HSE06+D3 run on PtGeSe (Pca21) finished: unit cell volume = 211.6 Å³, number of atoms in the cell = 12
BEEF-vdW run on Al4 In1 P1 Sb4 (I-4) finished: unit cell volume = 585.7 Å³, number of atoms in the cell = 20
DFT-PBE run on YPb3 intermetallic (Pm-3m) finished: unit cell volume (4 atoms) = 117.2 Å³
DFT (r2SCAN) run on half-Heusler ZrNiSi finished: unit cell volume = 194.5 Å³, number of atoms in the cell = 12, volume per atom = 16.21 Å³
PET-OMAD-S (machine-learned potential) run on Ge3 Si2 Sn1 (P3m1) finished: unit cell volume = 141.0 Å³, number of atoms in the cell = 6, volume per atom = 23.50 Å³
DFT (r2SCAN) run on niobium oxide Nb2O5 (I4/mmm) finished: unit cell volume = 263.7 Å³, number of atoms in the cell = 14
DFT-PBEsol run on KLaTi2O6 (Amm2) finished: unit cell volume (Z = 2) = 235.8 Å³, volume per atom = 11.79 Å³
DFT-PBEsol run on layered LiRhO2 (R-3m) finished: unit cell volume (hexagonal axes) = 112.1 Å³, number of formula units Z = 3
DFT-PBEsol run on Ba2 Mn1 O2 S4 U1 (I4/mmm) finished: unit cell volume (Z = 2) = 425.1 Å³
DFT-PBEsol run on Sr2PtAu intermetallic (Amm2) finished: unit cell volume = 214.8 Å³, number of formula units Z = 2
optB86b-vdW run on LaNiCu2 intermetallic (R-3m) finished: unit cell volume (hexagonal axes) = 215.9 Å³, number of formula units Z = 3
r²SCAN+rVV10 run on RbBaPSe4 (P21/m) finished: unit cell volume (Z = 2) = 439.6 Å³